{"compound": "AlSiO3", "space_group": "P-31m", "method": "derived from r²SCAN and from AFQMC on cohesion (with the RPA's size correction)", "cohesive energy per volume by AFQMC [eV/Å³]": 0.587}